{"compound": "Zn0.5Cd0.5Se/Zn0.25Cd0.3125Mg0.4375S0.75Se0.25 on Zn0.25Cd0.3125Mg0.4375S0.75Se0.25(001)", "method": "HSE06 + spin-orbit coupling", "conduction band offset (Zn0.25Cd0.3125Mg0.4375S0.75Se0.25 relative to Zn0.5Cd0.5Se) [eV]": 0.426, "valence band offset (Zn0.5Cd0.5Se relative to Zn0.25Cd0.3125Mg0.4375S0.75Se0.25) [eV]": 0.818, "calculated bandgap of Zn0.5Cd0.5Se [eV]": 1.72, "calculated bandgap of Zn0.25Cd0.3125Mg0.4375S0.75Se0.25 [eV]": 2.96}